[r2SCAN] AuCu4Tb(100) (F-43m, #216), terminated by half a plane of Au over 2 Cu: workfunction = 4.45 eV
[r2SCAN] Co2Ga2Sn (P-3m1), (0001) surface, 9.7 Å film: workfunction = 4.81 eV
[r2SCAN] VO2(R), (100)-oriented surface, terminated by O over V: workfunction = 6.05 eV [experimental value: VO2 (P21/c): work function = 4.81 eV]
[r2SCAN] cubic Laves phase Al2Lu(110) (Fd-3m, #227), terminated by LuAl over Al: workfunction = 3.52 eV
[r2SCAN] TaRu2 (Pnma), (103) surface: workfunction = 4.26 eV
[LDA] AgMg3Sr4(110) (P4/mmm, #123), 8.6 Å film: workfunction = 1.86 eV
[r2SCAN] GaIn2Pt2PdZr3(011) (Amm2, #38), terminated by ZrIn over Pd: workfunction = 4.31 eV
[r2SCAN] Ti8N5(101) (P-4m2, #115), terminated by half a plane of Ti over Ti2N2: workfunction = 3.01 eV
[PBEsol] SrNbO3 (R-3c), (11-20) surface, 8.5 Å film: workfunction = 2.84 eV
[PBEsol] Sn3CuO4, sheet (remark: doubtful): workfunction = 4.65 eV
[r2SCAN] Al4Ag8La(101) (I4/mmm, #139), terminated by half a plane of Ag over Ag and Ag2Al2: workfunction = 4.35 eV
[r2SCAN] Ru2B3(10-11) (P63/mmc, #194), terminated by B over B and RuB: workfunction = 5.37 eV
[r2SCAN] Dy2MgGe2 (P4/mbm), (110) surface, ending in half a plane of Mg over Dy: workfunction = 3.38 eV
[r2SCAN] Ni2SrP4(010) (Fddd, #70), terminated by 2 P over SrNi2: workfunction = 3.85 eV
[LDA] NiSi, slab model of the (001) surface, about 11 Å thick, with Pt for the outermost Ni: workfunction = 4.83 eV
[HSE06] Hf2ZrTiN2 (Amm2), (010) surface, 15.0 Å film: workfunction = 3.58 eV
[r2SCAN] Al2Fe5Si(101) (I4/mmm, #139), terminated by half a plane of Fe over Si: workfunction = 4.30 eV
[r2SCAN+rVV10] SnBa3P3(100) (P21/c, #14), terminated by Ba over SnP: workfunction = 2.88 eV
[r2SCAN] Zn4Th(001) (I4/mmm, #139), terminated by half a plane of Zn over Zn: workfunction = 4.15 eV
[PBEsol] Cu2Ti3O(001) (P4132, #213), 8.3 Å film: workfunction = 3.89 eV
[HSE06] ZrY5Sb6(010) (C2/m, #12), 19.3 Å film: workfunction = 3.52 eV
[r2SCAN] FeMoV2(110) (Fm-3m, #225), terminated by FeMoV2 over FeMoV2: workfunction = 4.57 eV
[r2SCAN] Fe6LiGe4(10-11) (R-3m, #166), terminated by Li over FeGe: workfunction = 3.80 eV
[HISS] GaAuCa2(010) (Amm2, #38), 4.1 Å film: workfunction = 2.44 eV